Simulation summary

When AgCuIn2Te4 in I-42m (300 K) is calculated with r2SCAN+rVV10, the frequency below which heat is carried (50%) is 23 cm-1 and the frequency below which heat is carried (90%) is 62 cm-1.
When Ti4PbC2Se in P-6m2 (lattice parameters set to Zr4PbC2Se values) is calculated with r²SCAN, the mean distance to the nearest neighbour is 2.456 Å and the mean distance from the Ti site to its 3 nearest neighbours is 2.252 Å.
We ran MACE-MPA-0 (machine-learned potential) on Sc4SbS3 in I4/mmm and found that its lowest optical phonon at the zone centre (negative if imaginary) is 54.75 cm⁻¹.
When ZnIn2Te4 in I-42m is calculated with r2SCAN+rVV10, the elastic constant (C11) is 46.1 GPa, the elastic constant (C12) is 24.9 GPa, the elastic constant (C13) is 25.4 GPa, the elastic constant (C33) is 47.0 GPa, the elastic constant (C44) is 24.4 GPa and the elastic constant (C66) is 24.8 GPa.
When AuAgZnIn in F-43m is calculated with r2SCAN+SOC, the calculated band gap is 0.00 eV.
When neutral v(Ru) in V3RuRh4 in Amm2 (simulation box of 32 atoms) is calculated with r2SCAN+rVV10, the density of states within about 0.4 eV of the Fermi level is 0.857 states/eV per atom, the spin polarisation near the Fermi level is 9.47 %, the net spin moment of the cell is 8.995 μB and the largest spin moment on one atom is 1.094 μB.
We ran r²SCAN on HfTaMn in I4mm and found that its mean Bader basin volume (Hf) is 15.2 Å³, its mean Bader basin volume (Ta) is 18.6 Å³ and its mean Bader basin volume (Mn) is 15.7 Å³.
When electrons in SbO2 in Pnna is calculated with HSE06+SOC, the Seebeck coefficient at 900 K (doping 1e+18 per cm³) is -652 μV/K, the Seebeck coefficient at 900 K (doping 1e+19 per cm³) is -454 μV/K, the Seebeck coefficient at 900 K (doping 1e+20 per cm³) is -259 μV/K and the Seebeck coefficient at 900 K (doping 1e+21 per cm³) is -89 μV/K.